## ZrTa3V8 [P3m1, no. 156]
r2SCAN results
interband part of Im ε(ω) at a photon energy of 0.5 eV: 82
interband part of Im ε(ω) at a photon energy of 0.75 eV: 57
interband part of Im ε(ω) at a photon energy of 1 eV: 50
interband part of Im ε(ω) at a photon energy of 1.25 eV: 40
interband part of Im ε(ω) at a photon energy of 1.5 eV: 39
interband part of Im ε(ω) at a photon energy of 2 eV: 37

## CaNiRh2Ga4 [R-3m, no. 166]
r2SCAN results
interband part of Im ε(ω) at a photon energy of 0.5 eV: 49
interband part of Im ε(ω) at a photon energy of 0.75 eV: 32
interband part of Im ε(ω) at a photon energy of 1 eV: 31
interband part of Im ε(ω) at a photon energy of 1.25 eV: 24
interband part of Im ε(ω) at a photon energy of 1.5 eV: 20
interband part of Im ε(ω) at a photon energy of 2 eV: 14

## Zr5GeBi2 [Pbam]
r2SCAN results
interband part of Im ε(ω) at a photon energy of 3 eV: 12
interband part of Im ε(ω) at a photon energy of 5 eV: 11

## La3ZnIn2 [P-3m1, no. 164]
r2SCAN results
interband part of Im ε(ω) at a photon energy of 3 eV: 9.4
interband part of Im ε(ω) at a photon energy of 5 eV: 5.7

## HfTiZn [P4/nmm]
r2SCAN results
interband part of Im ε(ω) at a photon energy of 3 eV: 19
interband part of Im ε(ω) at a photon energy of 5 eV: 8.2

## Y2MgSi2 [P4/mbm]
r2SCAN results
interband part of Im ε(ω) at a photon energy of 0.5 eV: 20
interband part of Im ε(ω) at a photon energy of 0.75 eV: 20
interband part of Im ε(ω) at a photon energy of 1 eV: 15
interband part of Im ε(ω) at a photon energy of 1.25 eV: 16
interband part of Im ε(ω) at a photon energy of 1.5 eV: 16
interband part of Im ε(ω) at a photon energy of 2 eV: 18

## TbIrSi3 [I4mm]
r2SCAN results
interband part of Im ε(ω) at a photon energy of 3 eV: 18
interband part of Im ε(ω) at a photon energy of 5 eV: 8.1

## SrPd2Cu3 [P6/mmm]
r2SCAN results
interband part of Im ε(ω) at a photon energy of 0.5 eV: 18
interband part of Im ε(ω) at a photon energy of 0.75 eV: 33
interband part of Im ε(ω) at a photon energy of 1 eV: 23
interband part of Im ε(ω) at a photon energy of 1.25 eV: 29
interband part of Im ε(ω) at a photon energy of 1.5 eV: 20
interband part of Im ε(ω) at a photon energy of 2 eV: 12

## TaNiRh2 [P4/mmm]
r2SCAN results
interband part of Im ε(ω) at a photon energy of 0.5 eV: 13
interband part of Im ε(ω) at a photon energy of 0.75 eV: 27
interband part of Im ε(ω) at a photon energy of 1 eV: 26
interband part of Im ε(ω) at a photon energy of 1.25 eV: 30
interband part of Im ε(ω) at a photon energy of 1.5 eV: 30
interband part of Im ε(ω) at a photon energy of 2 eV: 40

## In4BiTe2 [I4_1/amd, no. 141]
r2SCAN+rVV10 results
interband part of Im ε(ω) at a photon energy of 0.5 eV: 62
interband part of Im ε(ω) at a photon energy of 0.75 eV: 40
interband part of Im ε(ω) at a photon energy of 1 eV: 29
interband part of Im ε(ω) at a photon energy of 1.25 eV: 24
interband part of Im ε(ω) at a photon energy of 1.5 eV: 21
interband part of Im ε(ω) at a photon energy of 2 eV: 23

## TiTc [Pm-3m]
r2SCAN results
interband part of Im ε(ω) at a photon energy of 0.5 eV: 28
interband part of Im ε(ω) at a photon energy of 0.75 eV: 35
interband part of Im ε(ω) at a photon energy of 1 eV: 42
interband part of Im ε(ω) at a photon energy of 1.25 eV: 14
interband part of Im ε(ω) at a photon energy of 1.5 eV: 8.0
interband part of Im ε(ω) at a photon energy of 2 eV: 17

## Sr2LaZn9 [R-3m, no. 166]
r2SCAN results
interband part of Im ε(ω) at a photon energy of 0.5 eV: 85
interband part of Im ε(ω) at a photon energy of 0.75 eV: 71
interband part of Im ε(ω) at a photon energy of 1 eV: 51
interband part of Im ε(ω) at a photon energy of 1.25 eV: 40
interband part of Im ε(ω) at a photon energy of 1.5 eV: 31
interband part of Im ε(ω) at a photon energy of 2 eV: 14

## AuCu3-type ScIn3 [Pm-3m, no. 221]
r2SCAN results
interband part of Im ε(ω) at a photon energy of 0.5 eV: 32
interband part of Im ε(ω) at a photon energy of 0.75 eV: 18
interband part of Im ε(ω) at a photon energy of 1 eV: 43
interband part of Im ε(ω) at a photon energy of 1.25 eV: 43
interband part of Im ε(ω) at a photon energy of 1.5 eV: 40
interband part of Im ε(ω) at a photon energy of 2 eV: 27

## Rh4AgGa5 [P4/mmm, no. 123]
r2SCAN results
interband part of Im ε(ω) at a photon energy of 0.5 eV: 43
interband part of Im ε(ω) at a photon energy of 0.75 eV: 44
interband part of Im ε(ω) at a photon energy of 1 eV: 43
interband part of Im ε(ω) at a photon energy of 1.25 eV: 38
interband part of Im ε(ω) at a photon energy of 1.5 eV: 30
interband part of Im ε(ω) at a photon energy of 2 eV: 17

## Y6In5Al [Cmmm, no. 65]
r2SCAN results
interband part of Im ε(ω) at a photon energy of 3 eV: 12
interband part of Im ε(ω) at a photon energy of 5 eV: 5.3

## Mo2CuGa5 [P-4m2]
r2SCAN results
interband part of Im ε(ω) at a photon energy of 0.5 eV: 10
interband part of Im ε(ω) at a photon energy of 0.75 eV: 13
interband part of Im ε(ω) at a photon energy of 1 eV: 13
interband part of Im ε(ω) at a photon energy of 1.25 eV: 12
interband part of Im ε(ω) at a photon energy of 1.5 eV: 12
interband part of Im ε(ω) at a photon energy of 2 eV: 17